First-principles data

We ran r2SCAN shifted to the HSE06 gap on AgBiO(SeO4) (#15) and found that its calculated onset above band gap is 0.24 eV, its onset of direct absorption at 10 per μm is 3.22 eV, its direct absorption at 589 nm is 2.3 per μm and its efficiency of an ideal solar cell 0.5 μm thick by direct absorption is 20.2 %. We ran r2SCAN+rVV10 shifted to the HSE06 gap on KVBr2F4 (C2/m) and found that its calculated onset above band gap is 0.00 eV, its onset of direct absorption at 10 per μm is 1.75 eV, its direct absorption at 589 nm is 29 per μm and its efficiency of an ideal solar cell 0.5 μm thick by direct absorption is 28.6 %. When Li2CoCrS4 (#12) is calculated with r2SCAN shifted to the HSE06 gap, the calculated onset above band gap is 0.23 eV, the onset of direct absorption at 10 per μm is 2.30 eV, the direct absorption at 589 nm is 1.6 per μm and the efficiency of an ideal solar cell 0.5 μm thick by direct absorption is 18.6 %. We ran r2SCAN+U shifted to the HSE06 gap on KNa2Ni2O4 (#14) and found that its calculated onset above band gap is 0.02 eV, its onset of direct absorption at 10 per μm is 2.29 eV, its direct absorption at 589 nm is 0.00 per μm and its efficiency of an ideal solar cell 0.5 μm thick by direct absorption is 16.2 %.